DFT results

## Ta<sub>3</sub>CoRu<sub>2</sub> (space group Cmmm, no. 65)
r²SCAN results
D(E<sub>F</sub>) with spin-orbit interaction: 0.72 per eV per atom
cohesive energy including spin-orbit coupling: 6.87 eV per atom

## Al<sub>5</sub>NP<sub>3</sub>As (010) surface (space group Imm2, no. 44), 3.8 Å film
GGA-PBEsol results
calculated bandgap energy: 1.4 eV

## BaInAl (space group I4/mmm, no. 139)
PET-OMAD-S (machine-learned potential) results
c<sub>44</sub>: 15.47 GPa
ν<sub>H</sub>: 0.252
polycrystalline longitudinal elastic wave velocity v<sub>l</sub>: 3.091 km/s
polycrystalline transverse sound velocity: 1.779 km/s
Θ<sub>D</sub> (elastic): 188.0 K

## Li<sub>5</sub>YS<sub>4</sub> (011) surface (space group Immm, no. 71)
r²SCAN results
remark: may be polar
surface energy σ: 0.6 J/m2

## CaCu4Zn4 (space group I4/m)
r²SCAN results
Ca-site V<sub>zz</sub>: 2.30 ×10²¹ V/m²
quadrupole asymmetry parameter for calcium: 0.00
Ca quadrupolar coupling magnitude: 2.27 MHz
maximum calcium nuclear quadrupole resonance (NQR) frequency: 0.487 MHz
Cu-site V<sub>zz</sub>: 2.50 ×10²¹ V/m²
quadrupole asymmetry parameter for copper: 0.43

## Ga3In2P4Sb (space group Imm2), on the lattice of Ga3In2As4Sb
MS2 results
N(E) within ~0.2 eV of E<sub>F</sub>: 0.036 states/eV per atom

## HfAu<sub>2</sub> (001) surface (space group I4/mmm, no. 139)
GGA-PBEsol results
surface energy σ: 1.8 J/m2

## IrIn<sub>4</sub>S (space group Imma, no. 74)
r²SCAN results
NN Ir–In separation: 2.69 Å
NN In–S separation: 2.70 Å

## BaGeTeO<sub>6</sub> (space group P-6c2, no. 188)
r²SCAN results
per-atom electron population of the occupied Te(5s) states: 0.7
centroid of the occupied Te 5s PDOS (E<sub>VBM</sub> = 0): -9.09 eV
per-atom electron population of the occupied Te(5p) states: 1.3
centroid of the occupied Te 5p PDOS (E<sub>VBM</sub> = 0): -4.72 eV
per-atom electron population of the occupied O(2p) states: 5.1
centroid of the occupied O 2p PDOS (E<sub>VBM</sub> = 0): -1.94 eV

## K<sub>2</sub>Hg<sub>3</sub>Br<sub>8</sub> (space group C2/m, no. 12)
r2SCAN+rVV10 results
volume per atom: 35 Å3/atom

## V<sub>4</sub>Ni (space group C2/m, no. 12), +3% biaxial strain in the (001) plane
PET-OMat-S (machine-learned potential) results
lowest zone-center optical phonon frequency (negative if imaginary): 122.9 1/cm

## Cs<sub>2</sub>Rb<sub>3</sub>TlF<sub>6</sub> (space group C2/m, no. 12)
HSE results
calculated bandgap energy: 5.6 eV

## FeMo<sub>4</sub>CoAl<sub>6</sub> (space group Amm2, no. 38)
rev-vdW-DF2 results
N(E) within ~0.4 eV of E<sub>F</sub>: 0.849 states/eV per atom

## UHCl<sub>2</sub> (space group P6<sub>3</sub>/mmc, no. 194)
r2SCAN+rVV10 shifted to the HSE06 gap results
calculated absorption onset relative to the band gap: 0.16 eV
direct absorption onset at α = 10 μm⁻¹: 2.93 eV
absorption coefficient at 589 nm from direct transitions: 0.00 per μm
theoretical maximum power conversion efficiency of a 0.5 μm thick solar cell from direct absorption: 7.9 %

## C<sub>4</sub>H<sub>18</sub>Cl<sub>4</sub>MnN<sub>8</sub>O<sub>4</sub> (space group P2<sub>1</sub>/c, no. 14)
r2SCAN+rVV10 results
net magnetic moment μ: 0.1 Bohr magnetons per atom

## ordered SnSe<sub>0.5</sub>S<sub>0.5</sub> (space group Pmn2<sub>1</sub>, no. 31), at 300 K
r2SCAN+rVV10 results
median phonon group velocity (heat-carrying modes, κ<sub>max</sub> direction): 1.3 km/s
median τ<sub>ph</sub> (heat carriers, highest-κ direction): 7.8 ps

## Cu<sub>2</sub>ZnSi<sub>0.875</sub>Sn<sub>0.125</sub>S<sub>4</sub> (space group Pmn2<sub>1</sub>, no. 31), random-alloy phase
HSE results
calculated SOC-corrected band gap: 2.29 eV
calculated band-gap bowing: 1.81 eV

## radium dichloride (space group Fm-3m, no. 225)
r2SCAN+SOC results
spin-splitting energy ΔE (VB): 0.00 meV
spin-splitting parameter α of the valence band: 0.00 eV Å
energy separation of the spin-split conduction bands: 0.00 meV
k-linear conduction-band spin-splitting coefficient: 0.00 eV Å

## Zr<sub>3</sub>GeO (space group Cmcm, no. 63)
r²SCAN results
ω<sub>p</sub>: 2.98 eV
root mean square (RMS) electron velocity on the Fermi surface: 4.06 ×10⁵ m/s
ρ<sub>0λ</sub> product: 25.0 ×10⁻¹⁶ Ω m²
minimum plasma frequency: 2.02 eV
ω<sub>p</sub>,max: 3.57 eV
resistivity–mean free path product along the best axis: 19.0 ×10⁻¹⁶ Ω m²

## U<sub>2</sub>Pd<sub>2</sub>Sn (space group P4/mbm, no. 127)
r²SCAN results
modulus of elasticity in shear: 32.5 GPa
Young's modulus: 87.5 GPa
lateral contraction ratio ν: 0.35
mass density: 11.8 g cm⁻³
bulk modulus: 96.1 GPa
universal elastic anisotropy (A<sub>U</sub>): 0.51

## InAlAs<sub>2</sub> (110)–Ag interface
r²SCAN results
specific interfacial energy: 0.75 J/m2

## hexagonal Y<sub>3</sub>Ge<sub>5</sub> (space group P-62c, no. 190)
r²SCAN results
ħω_p (intraband, unscreened): 3.28 eV
smallest principal value of unscreened ħω_p: 2.72 eV
lowest-energy plasmon: 15.47 eV
opaque-surface solar absorptance α<sub>sol</sub>: 43 %
visible transmittance T<sub>vis</sub> at a film thickness of 10 nm: 16 %
bandwidth of hyperbolic dispersion: 0.00 eV

## Mn<sub>3</sub>Al (space group Fm-3m, no. 225)
r²SCAN results
imaginary part of the interband dielectric function at 3 eV: 13
imaginary part of the interband dielectric function at 5 eV: 9.6

## CaLa2Ni2 (space group Cmmm), (100) surface, 6.2 Å film
HISS results
N(E) within ~0.2 eV of E<sub>F</sub>: 0.764 states/eV per atom

## TiNbZn (space group Imm2, no. 44)
HISS results
N(E) within ~0.2 eV of E<sub>F</sub>: 0.349 states/eV per atom
mean magnitude of the group velocity on the Fermi surface: 4.751 10⁵ m/s

## TiO (space group Pm-3m)
r2SCAN+U results
mass density: 4.65 g cm⁻³
energy above the lowest-energy combination of other phases: 133 meV/atom
density of states at the Fermi energy: 0.20 per eV per atom
expt.: TiO (Fm-3m): density 4.96 g/cm³ (14% of both cation and anion sites vacant)

## YMgZn<sub>4</sub> (space group P6/mmm, no. 191)
r²SCAN results
average Bader volume of Y: 16.9 Å3
average Bader volume of Mg: 6.2 Å3
average Bader volume of Zn: 21.5 Å3

## KIn<sub>3</sub>I<sub>8</sub> (space group C2/m, no. 12)
r2SCAN+rVV10 results
average Bader volume of K: 24.5 Å3
average Bader volume of In: 25.9 Å3
average Bader volume of I: 52.7 Å3

## AlSCl (space group P3m1, no. 156), +1% uniaxial strain along [1-100]
HSE06+D3 results
calculated lowest direct bandgap: 5.110 eV
strain energy: 0.576 meV/atom
uniaxial stress (+ tensile, − compressive): 0.812 GPa

## CdSiSbAs (space group I2<sub>1</sub>2<sub>1</sub>2<sub>1</sub>, no. 24)
GLLB-SC results
hole conductivity effective mass (directional harmonic mean): 0.102 m_0

## C12H18Mn3N4O18 (space group P-1)
r2SCAN+U+rVV10 results
elastic constant C<sub>11</sub>: 39.5 GPa
elastic constant C<sub>12</sub>: 26.4 GPa
elastic constant C<sub>13</sub>: 30.7 GPa
elastic constant C<sub>22</sub>: 62.4 GPa
elastic constant C<sub>23</sub>: 30.6 GPa
elastic constant C<sub>33</sub>: 97.2 GPa

## TiNi3 on 6H-SiC(000-1)
r²SCAN results
specific interfacial energy: 1.31 J/m2